{"formula": "ScCr6Ge6", "sg": "Amm2", "xc": "r2SCAN", "S_vib(50 K) [J/(mol K)]": 25, "S_vib(100 K) [J/(mol K)]": 110, "S_vib(200 K) [J/(mol K)]": 274, "S_vib(298 K) [J/(mol K)]": 390, "S_vib(600 K) [J/(mol K)]": 607, "S_vib(1000 K) [J/(mol K)]": 771}
{"formula": "ZnMoF₆", "sg": "R3̄, #148", "xc": "r2SCAN+U", "S_vib(50 K) [J/(mol K)]": 18.4, "S_vib(100 K) [J/(mol K)]": 60.8, "S_vib(200 K) [J/(mol K)]": 143.2, "S_vib(298 K) [J/(mol K)]": 206.4, "S_vib(600 K) [J/(mol K)]": 333.6, "S_vib(1000 K) [J/(mol K)]": 432.8}
{"formula": "Cu₄O₃", "sg": "I4₁/amd, #141", "xc": "r2SCAN", "S_vib(50 K) [J/(mol K)]": 18.9, "S_vib(100 K) [J/(mol K)]": 56.7, "S_vib(200 K) [J/(mol K)]": 121.1, "S_vib(298 K) [J/(mol K)]": 172.2, "S_vib(600 K) [J/(mol K)]": 280.0, "S_vib(1000 K) [J/(mol K)]": 365.4}
{"formula": "MgHgO₂", "sg": "R3̄m, #166", "xc": "r2SCAN", "S_vib(50 K) [J/(mol K)]": 10.4, "S_vib(100 K) [J/(mol K)]": 28.0, "S_vib(200 K) [J/(mol K)]": 62.8, "S_vib(298 K) [J/(mol K)]": 92.0, "S_vib(600 K) [J/(mol K)]": 153.2, "S_vib(1000 K) [J/(mol K)]": 202.0}
{"formula": "CaGeF₆", "sg": "R3̄, #148", "xc": "r2SCAN", "S_vib(50 K) [J/(mol K)]": 20.8, "S_vib(100 K) [J/(mol K)]": 58.4, "S_vib(200 K) [J/(mol K)]": 131.2, "S_vib(298 K) [J/(mol K)]": 189.6, "S_vib(600 K) [J/(mol K)]": 313.6, "S_vib(1000 K) [J/(mol K)]": 412.0}
{"formula": "Rb₂CuAuBr₆", "sg": "I4/mmm, #139", "xc": "r2SCAN+rVV10", "S_vib(50 K) [J/(mol K)]": 136, "S_vib(100 K) [J/(mol K)]": 267, "S_vib(200 K) [J/(mol K)]": 424, "S_vib(298 K) [J/(mol K)]": 520, "S_vib(600 K) [J/(mol K)]": 693, "S_vib(1000 K) [J/(mol K)]": 820}
{"formula": "CsAs₄F₁₃", "sg": "I4̄, #82", "xc": "r2SCAN", "S_vib(50 K) [J/(mol K)]": 106, "S_vib(100 K) [J/(mol K)]": 239, "S_vib(200 K) [J/(mol K)]": 436, "S_vib(298 K) [J/(mol K)]": 578, "S_vib(600 K) [J/(mol K)]": 862, "S_vib(1000 K) [J/(mol K)]": 1084}
{"formula": "Ba₂ZrF₈", "sg": "Pnma, #62", "xc": "r2SCAN", "S_vib(50 K) [J/(mol K)]": 31, "S_vib(100 K) [J/(mol K)]": 95, "S_vib(200 K) [J/(mol K)]": 211, "S_vib(298 K) [J/(mol K)]": 300, "S_vib(600 K) [J/(mol K)]": 478, "S_vib(1000 K) [J/(mol K)]": 615}
{"formula": "La₂MnO₆", "sg": "C2/c, #15", "xc": "r2SCAN+U", "S_vib(50 K) [J/(mol K)]": 16.2, "S_vib(100 K) [J/(mol K)]": 59.4, "S_vib(200 K) [J/(mol K)]": 141.3, "S_vib(298 K) [J/(mol K)]": 206.1, "S_vib(600 K) [J/(mol K)]": 342.0, "S_vib(1000 K) [J/(mol K)]": 450.9}
{"formula": "HfTeSe", "sg": "C2/m, #12", "xc": "r2SCAN+rVV10", "S_vib(50 K) [J/(mol K)]": 18.6, "S_vib(100 K) [J/(mol K)]": 49.8, "S_vib(200 K) [J/(mol K)]": 94.2, "S_vib(298 K) [J/(mol K)]": 122.7, "S_vib(600 K) [J/(mol K)]": 174.0, "S_vib(1000 K) [J/(mol K)]": 212.1}
{"formula": "rhombohedral perovskite lanthanum chromite (LaCrO3)", "xc": "r2SCAN+U", "S_vib(50 K) [J/(mol K)]": 6.5, "S_vib(100 K) [J/(mol K)]": 25.5, "S_vib(200 K) [J/(mol K)]": 66.5, "S_vib(298 K) [J/(mol K)]": 102.0, "S_vib(600 K) [J/(mol K)]": 178.0, "S_vib(1000 K) [J/(mol K)]": 239.0}
{"formula": "Ti8CN7", "sg": "Fm-3m", "xc": "r2SCAN", "S_vib(50 K) [J/(mol K)]": 3, "S_vib(100 K) [J/(mol K)]": 32, "S_vib(200 K) [J/(mol K)]": 131, "S_vib(298 K) [J/(mol K)]": 232, "S_vib(600 K) [J/(mol K)]": 466, "S_vib(1000 K) [J/(mol K)]": 659}